First-principles data

CrSbO<sub>4</sub> (Cmmm, No. 65), start: r²SCAN; spin-polarised G0W0 from r2SCAN; r²SCAN-based G₀W₀ offset of the lowest unoccupied d level above the conduction band edge 0.02 eV